Computed values

crystal & symmetry & system & theory & remark & energy cost of swapping two nearby atoms [eV] \\
\hline
ordered AlSb0.5P0.5 & I-42d & (Al_Sb + Sb_Al) defect complex, charge: 0 & r2SCAN+rVV10 & - & 3.33 \\
magnesium nickel oxide (MgNi4O8) & R-3m & (Mg_Ni + Ni_Mg) defect complex, charge: 0 & r2SCAN+U & - & -0.04 \\
BaCaGa4O8 & Imm2 & Ba and Ca on each other's sites, charge: 0 & r2SCAN & - & 1.25 \\
15R-BaMnO3 & R-3m & Ba and Mn on each other's sites, charge: 0 & r2SCAN+U & ends as another defect, in which an exchanged atom lies far from the site that it was given & 7.58 \\
LaB2C2 & P4/mbm & (B_La + La_B) defect complex, charge: 0 & r2SCAN & ends as another defect, in which an exchanged atom lies far from the site that it was given & 10.71 \\
kilchoanite (Ca3Si2O7) & - & (Ca_Si + Si_Ca) defect complex, charge: 0 & r2SCAN & - & 4.07 \\
InGaF4 & C2/c & Ga and In on each other's sites, charge: 0 & r2SCAN & - & 0.94 \\
chalcostibite CuSbS2 & - & (Cu_Sb + Sb_Cu) defect complex, charge: 0 & r2SCAN+rVV10 & - & 1.95 \\
lithium chromium titanium selenide (LiCr2TiSe6) & P-3m1 & (Cr_Ti + Ti_Cr) defect complex, charge: 0 & r2SCAN+rVV10 & - & 0.02 \\
Pd3P2S8 & P-3m1 & P and S on each other's sites, charge: 0 & r2SCAN+rVV10 & - & 3.04 \\
magnesium ruthenium oxide (MgRu2O6) & P4_2/mnm & (Mg_Ru + Ru_Mg) defect complex, charge: 0 & r2SCAN & - & 0.94 \\
B-V2O5 & - & interchange of one O atom and one V atom, charge: 0 & r2SCAN & ends as another defect, in which an exchanged atom lies far from the site that it was given & 4.21 \\